We ran r²SCAN on Ag5Au [P4/mmm, no. 123] and found that its formation energy is -0.03 eV per atom.

We ran r²SCAN on the (120) surface of Hf2IrAl3 [Ama2] and found that its surface energy is 2.12 J/m².

We ran r²SCAN on TaRu [P4/mmm] and found that its states at the Fermi level is 0.92 per eV per atom.

We ran r²SCAN on TbMgB5O10 [P21/c, no. 14] and found that its bulk modulus is 162 GPa.

When Ba2LaMoO6 [P21/c] is calculated with r2SCAN+U, the energy above hull is 19 meV/atom and the density is 6.29 g/cm³.

We ran r2SCAN+rVV10 on RbTlTeCl6 [P-31c, no. 163] and found that its formation energy is -1.22 eV per atom.

We ran r²SCAN on Ti3C2P [P63/mmc, no. 194] and found that its volume is 11.8 Å³ per atom.

We ran r2SCAN with HSE06 band edges on the interface between CrSi and β-Ga2O3(001) (remark: this method failed its lab check) and found that its electron barrier is 0.61 eV and its hole barrier is 3.57 eV.

When Ca3MgCu2 [C2/m, no. 12] is calculated with r²SCAN, the reflectance (450 nm) is 62 %, the reflectance (550 nm) is 70 %, the reflectance (633 nm) is 71 % and the reflectance (650 nm) is 72 %.

We ran r²SCAN on Tb2Ru3Si5 [Ibam, no. 72] and found that its mean Bader basin volume (Tb) is 15.7 Å³, its mean Bader basin volume (Ru) is 19.2 Å³ and its mean Bader basin volume (Si) is 14.6 Å³.

We ran r²SCAN on Rb3NaAuICl2 [Pm] (+2.25% shear strain between [100] and [010]) and found that its energy relative to the unstrained cell is 0.344 meV/atom and its shear stress is 0.131 GPa.

When Lu2O2HF [R3m] is calculated with HSE06+BSE (remark: doubtful), the binding energy of the lowest direct exciton is 0.693 eV and the refractive index at 589 nm with excitons is 2.062.